[HSE06] ZrSn2O6 in No. 65: cell volume V (36 atoms) = 442.1 Å³
[PBE] Au2In in No. 194: cell volume V = 118.2 Å³, number of formula units Z = 2
[r²SCAN] CaNi2P4 in No. 70: cell volume V (56 atoms) = 903.3 Å³
[PBEsol] MgZnO2 in R3m: cell volume V (hexagonal axes) = 142.0 Å³, number of atoms in the cell = 12
[LDA] Ge5C in Imm2: cell volume V = 221.9 Å³, number of formula units Z = 2, volume per atom = 18.49 Å³
[PBEsol] Rb2TcBr2I4 in C2/m: cell volume V = 625.8 Å³, number of atoms in the cell = 18
[rigid-ion Morse (force field)] rutile tin(IV) oxide: cell volume V = 71.80 Å³, number of formula units Z = 2
[r2SCAN+rVV10] K5BrCl4 in No. 12: cell volume V = 624.0 Å³, number of atoms in the cell = 20, volume per atom = 31.20 Å³
[PET-OMAD-S (machine-learned potential)] WPt3CuAg in I4/mmm: cell volume V (24 atoms) = 353.9 Å³
[r²SCAN] Ba2BC2N2(CN) in No. 160: cell volume V (hexagonal axes, 27 atoms) = 520.3 Å³, volume per atom = 19.27 Å³
[r2SCAN+D3(BJ)] La2CI2 in No. 164: cell volume V (Z = 1) = 158.4 Å³
[r²SCAN] Mg8GeSi3O16 in No. 8: cell volume V = 547.1 Å³, number of formula units Z = 2
[r²SCAN] Th2BeB10 in Pbam: cell volume V (26 atoms) = 259.0 Å³
[WC] InGaAl8As4Bi6 in No. 6: cell volume V = 572.3 Å³, number of formula units Z = 1, volume per atom = 28.61 Å³
[r2SCAN+rVV10] HfSn3O5 in No. 14: cell volume V = 574.9 Å³, number of atoms in the cell = 36
[SevenNet-l3i5 (machine-learned potential)] Hf6CN in No. 149: cell volume V (Z = 1) = 140.6 Å³
[PET-OMat-S (machine-learned potential)] Mo3Cr2C2N3 in I4mm: cell volume V (20 atoms) = 196.8 Å³
[MS-B86bl] CaZr2SeO8 in No. 65: cell volume V (24 atoms) = 299.3 Å³
[SevenNet-0 (machine-learned potential)] TaSbO5 in No. 63: cell volume V = 532.4 Å³, number of formula units Z = 4
[r²SCAN] NaAg2PS4 in No. 121: cell volume V (16 atoms) = 360.6 Å³, volume per atom = 22.54 Å³
[PBE] SiTi in No. 225: cell volume V (Z = 4) = 132.0 Å³, volume per atom = 16.50 Å³
[r²SCAN] Sc3Ti4N8 in No. 12: cell volume V (30 atoms) = 321.9 Å³
[r²SCAN] CsAu2As in No. 166: cell volume V (hexagonal axes) = 903.6 Å³, number of formula units Z = 6, volume per atom = 37.65 Å³
[r²SCAN] Be2SnGeP4 in I-4: cell volume V = 298.6 Å³, number of atoms in the cell = 16